DFT results

PET-OMat-S+D3(BJ) (machine-learned potential) predicts that Ba$_{4}$CaS$_{5}$ [I4/mmm, #139] has a unit cell volume (20 atoms) of 616.4 Å³. r2SCAN+D3(BJ) predicts that Hf$_{3}$TiSe$_{8}$ [R-3m, #166] has a unit cell volume (hexagonal axes, 36 atoms) of 899.1 Å³ and a volume per atom of 24.98 Å³. r2SCAN meta-GGA predicts that PbTi9O20 [C2/m] has a unit cell volume (60 atoms) of 648.6 Å³. r2SCAN meta-GGA predicts that Al$_{6}$P$_{2}$SbAs$_{3}$ [Cm, #8] has a unit cell volume (Z = 2) of 552.7 Å³. HSE12 predicts that SrZn$_{4}$ [I4/mmm, #139] has a unit cell volume of 203.3 Å³ and a number of formula units Z of 2. r2SCAN meta-GGA predicts that TiVC [I-42d, #122] has a unit cell volume (Z = 8) of 288.0 Å³. rev-vdW-DF2 gives B2 TiCo a unit cell volume of 25.92 Å³ and a number of formula units Z of 1. vdW-DF-C09 predicts that Pt$_{2}$CuIn [P4/mmm, #123] has a unit cell volume (Z = 1) of 61.54 Å³.